Simulation summary

Si0.34Ti0.07Te0.59O2 glass by r²SCAN+rVV10 (remark: a learned potential made the glass) => vibrational entropy at 300 K 2.44 k_B per atom, zero-point vibrational energy (ZPVE) 77.0 meV/atom
Ti5Rh6Cu (space group Immm) by r²SCAN => convex hull distance ΔE_hull 15 meV/atom, cohesive energy per atom 5.75 eV atom⁻¹, density of states at the Fermi energy 0.72 per eV per atom, unrenormalised electronic heat capacity coefficient 20.5 mJ/(mol K²), density ρ 8.85 g/cm³
Magnéli phase V5O9 by r²SCAN+U => phonon entropy S_ph(50 K) 7 J/(mol K), phonon entropy S_ph(100 K) 36 J/(mol K), phonon entropy S_ph(200 K) 132 J/(mol K), phonon entropy S_ph(298 K) 225 J/(mol K), phonon entropy S_ph(600 K) 433 J/(mol K), phonon entropy S_ph(1000 K) 603 J/(mol K); vs experiment: standard entropy 258.74 J/(mol K) (298 K)
BaPb (space group Cmcm), temperature: 300 by self-consistent phonons (a learned potential corrected by r²SCAN, on DFT's structure as the potential relaxed it when warm) => minimum static SCPH frequency in the supercell at 300 K with a machine-learned potential corrected to r2SCAN 14 1/cm, lowest static phonon frequency among unit-cell-doubling modes at 300 K from SCPH using an r²SCAN-corrected interatomic potential 20 1/cm, static frequency of the lowest Γ-point optical phonon at 300 K from SCPH with an r2SCAN-corrected potential 41 1/cm, anharmonicity score σ^A with quantum zero-point fluctuations at 300 K from SCPH using an r2SCAN-corrected machine-learned potential 0.24, F_vib(300 K, SCPH, r2SCAN-corrected MLIP) -91.8 meV/atom, vibrational entropy at 300 K by SCPH in a potential corrected to r2SCAN 109.6 J/(mol K)
tetragonal Ta-Co-Al compound Ta2Co2Al (space group #127) by r²SCAN => convex hull distance ΔE_hull 164 meV/atom, cohesive energy per atom 6.03 eV atom⁻¹, density of states at the Fermi energy 0.34 per eV per atom, unrenormalised electronic heat capacity coefficient 4.00 mJ/(mol K²), density ρ 11.69 g/cm³, spin-orbit-corrected formation energy per atom -0.241 eV atom⁻¹
monoclinic manganese cobalt tin carbide Mn2CoSnC (space group #12) by r²SCAN => convex hull distance ΔE_hull 155 meV/atom, cohesive energy per atom 4.39 eV atom⁻¹, density of states at the Fermi energy 0.45 per eV per atom, unrenormalised electronic heat capacity coefficient 5.35 mJ/(mol K²), density ρ 7.74 g/cm³, spin-orbit-corrected formation energy per atom 0.019 eV atom⁻¹
tetragonal V-Co-Au compound V2Co2Au (space group #127) by r²SCAN => convex hull distance ΔE_hull 119 meV/atom, cohesive energy per atom 4.47 eV atom⁻¹, density of states at the Fermi energy 0.80 per eV per atom, unrenormalised electronic heat capacity coefficient 9.40 mJ/(mol K²), density ρ 10.84 g/cm³, spin-orbit-corrected formation energy per atom -0.041 eV atom⁻¹
(110) cubic Zr-Ir-Pd-Al compound ZrIrPdAl surface (space group #216), 6.7 Å thick film by PBEsol+DMFT => electronic specific heat coefficient C_el/T 5.864 mJ/(mol K²)
orthorhombic silver palladium chromium oxide AgPdCrO4 (space group #74) by r²SCAN+U => phonon entropy S_ph(50 K) 11.2 J/(mol K), phonon entropy S_ph(100 K) 35.7 J/(mol K), phonon entropy S_ph(200 K) 87.5 J/(mol K), phonon entropy S_ph(298 K) 134.4 J/(mol K), phonon entropy S_ph(600 K) 239.4 J/(mol K), phonon entropy S_ph(1000 K) 324.8 J/(mol K)
Sr2Sn3 (space group Immm) by r²SCAN => convex hull distance ΔE_hull 81 meV/atom, cohesive energy per atom 3.27 eV atom⁻¹, density of states at the Fermi energy 0.47 per eV per atom, unrenormalised electronic heat capacity coefficient 5.50 mJ/(mol K²), density ρ 5.38 g/cm³, spin-orbit-corrected formation energy per atom -0.603 eV atom⁻¹
monoclinic Cd2Zn2TeSe3 (space group #5) by r²SCAN+rVV10 => C_V at 50 K 81.6 J/(mol K), C_V at 100 K 144.8 J/(mol K), C_V at 200 K 182.4 J/(mol K), C_V at 298 K 191.2 J/(mol K), C_V at 600 K 197.6 J/(mol K), C_V at 1000 K 199.2 J/(mol K)
MgTi3 (space group P-6m2) by r²SCAN => convex hull distance ΔE_hull 103 meV/atom, cohesive energy per atom 3.84 eV atom⁻¹, density of states at the Fermi energy 0.87 per eV per atom, unrenormalised electronic heat capacity coefficient 8.24 mJ/(mol K²), density ρ 3.78 g/cm³
CuAu3 (space group I4/mmm) by r²SCAN => convex hull distance ΔE_hull 17 meV/atom, cohesive energy per atom 3.56 eV atom⁻¹, density of states at the Fermi energy 0.26 per eV per atom, unrenormalised electronic heat capacity coefficient 2.48 mJ/(mol K²), density ρ 16.83 g/cm³, spin-orbit-corrected formation energy per atom -0.029 eV atom⁻¹; vs experiment: CuAu3 (phase not stated): formation enthalpy -16.1 kJ/mol (298 K)
monoclinic calcium silver gold antimonide Ca2AgAuSb2 (space group #6) by r²SCAN+rVV10 => convex hull distance ΔE_hull 43 meV/atom, cohesive energy per atom 3.65 eV atom⁻¹, density of states at the Fermi energy 0.01 per eV per atom, unrenormalised electronic heat capacity coefficient 0.12 mJ/(mol K²), density ρ 6.80 g/cm³, spin-orbit-corrected formation energy per atom -0.817 eV atom⁻¹
trigonal lanthanum cerium copper germanide LaCeCu2Ge2 (space group #164) by r²SCAN => convex hull distance ΔE_hull 0.0 meV/atom, cohesive energy per atom 4.63 eV atom⁻¹, density of states at the Fermi energy 0.23 per eV per atom, unrenormalised electronic heat capacity coefficient 3.30 mJ/(mol K²), density ρ 7.07 g/cm³
(100) tetragonal yttrium niobium silicide YNbSi surface (space group #139), 7.9 Å thick film by PBEsol+DMFT => electronic specific heat coefficient C_el/T 9.957 mJ/(mol K²)
CoPdSi4 (space group R-3m) by r²SCAN => convex hull distance ΔE_hull 75 meV/atom, cohesive energy per atom 4.88 eV atom⁻¹, density of states at the Fermi energy 0.16 per eV per atom, unrenormalised electronic heat capacity coefficient 2.28 mJ/(mol K²), density ρ 5.48 g/cm³
rocksaline MgMoN2 by PET-OMAD-S (machine-learned potential) => absolute entropy at 298.15 K 48.48 J/(mol K)
Y2Ni2In (space group Immm) by PBEsol+DMFT => electronic specific heat coefficient C_el/T 10.375 mJ/(mol K²)
orthorhombic SrScO(BO3) (space group #62) by r²SCAN => C_V at 50 K 16.1 J/(mol K), C_V at 100 K 50.4 J/(mol K), C_V at 200 K 96.6 J/(mol K), C_V at 298 K 121.8 J/(mol K), C_V at 600 K 154.0 J/(mol K), C_V at 1000 K 165.9 J/(mol K)
orthorhombic cesium iodide CsI3 (space group #62) by r²SCAN+rVV10 => C_V at 50 K 74.4 J/(mol K), C_V at 100 K 91.6 J/(mol K), C_V at 200 K 97.6 J/(mol K), C_V at 298 K 98.8 J/(mol K), C_V at 600 K 99.6 J/(mol K), C_V at 1000 K 99.6 J/(mol K)
triclinic MnIn(BO3)2 (space group #2) by r²SCAN+U => C_V at 50 K 15 J/(mol K), C_V at 100 K 55 J/(mol K), C_V at 200 K 118 J/(mol K), C_V at 298 K 156 J/(mol K), C_V at 600 K 211 J/(mol K), C_V at 1000 K 233 J/(mol K)
orthorhombic yttrium indium oxide Y5In2O (space group #62) by r²SCAN => convex hull distance ΔE_hull 89 meV/atom, cohesive energy per atom 4.62 eV atom⁻¹, density of states at the Fermi energy 0.51 per eV per atom, unrenormalised electronic heat capacity coefficient 9.52 mJ/(mol K²), density ρ 5.62 g/cm³
orthorhombic yttrium iron germanide Y2FeGe4 (space group #38) by r²SCAN => convex hull distance ΔE_hull 29 meV/atom, cohesive energy per atom 4.64 eV atom⁻¹, density of states at the Fermi energy 0.39 per eV per atom, unrenormalised electronic heat capacity coefficient 6.44 mJ/(mol K²), density ρ 6.32 g/cm³
orthorhombic Y-Sc-Au compound YSc3Au2 (space group #26) by r²SCAN => convex hull distance ΔE_hull 12 meV/atom, cohesive energy per atom 4.55 eV atom⁻¹, density of states at the Fermi energy 0.64 per eV per atom, unrenormalised electronic heat capacity coefficient 9.00 mJ/(mol K²), density ρ 7.58 g/cm³, spin-orbit-corrected formation energy per atom -0.756 eV atom⁻¹
Ca2PdAg (space group P21/m) by r²SCAN => convex hull distance ΔE_hull 0.0 meV/atom, cohesive energy per atom 3.29 eV atom⁻¹, density of states at the Fermi energy 0.41 per eV per atom, unrenormalised electronic heat capacity coefficient 3.88 mJ/(mol K²), density ρ 4.91 g/cm³
orthorhombic terbium nickel germanide TbNiGe (space group #62) by r²SCAN => convex hull distance ΔE_hull 0.0 meV/atom, density of states at the Fermi energy 0.59 per eV per atom, unrenormalised electronic heat capacity coefficient 4.14 mJ/(mol K²), density ρ 9.08 g/cm³
rhombohedral calcium magnesium titanium oxide CaMgTi2O6 (space group #146) by PET-OMAD-S (machine-learned potential) => mean linear expansion coefficient α at 300 K 8.322 ×10⁻⁶ K⁻¹, Gruneisen gamma at 300 K 1.321, C_p at 300 K 190.9 J/(mol K), absolute entropy at 298.15 K 165.9 J/(mol K)
monoclinic NiICl4 (space group #15) by r²SCAN+U+rVV10 => convex hull distance ΔE_hull 126 meV/atom, density of states at the Fermi energy 0.17 per eV per atom, unrenormalised electronic heat capacity coefficient 2.40 mJ/(mol K²), density ρ 3.44 g/cm³, spin-orbit-corrected formation energy per atom -0.525 eV atom⁻¹
monoclinic Rh-Zn-Al compound Rh2ZnAl8 (space group #12) by r²SCAN => convex hull distance ΔE_hull 51 meV/atom, cohesive energy per atom 4.20 eV atom⁻¹, density of states at the Fermi energy 0.21 per eV per atom, unrenormalised electronic heat capacity coefficient 5.4 mJ/(mol K²), density ρ 4.82 g/cm³
orthorhombic scandium titanium nitride Sc2TiN3 (space group #71), cell parameters taken from Sc2ZrN3 by PBEsol+DMFT => electronic specific heat coefficient C_el/T 4.224 mJ/(mol K²)
tetragonal lanthanum cobalt platinum arsenide La2CoPt3As4 (space group #115) by r²SCAN => convex hull distance ΔE_hull 95 meV/atom, cohesive energy per atom 5.08 eV atom⁻¹, density of states at the Fermi energy 0.21 per eV per atom, unrenormalised electronic heat capacity coefficient 4.9 mJ/(mol K²), density ρ 10.5 g/cm³, spin-orbit-corrected formation energy per atom -0.952 eV atom⁻¹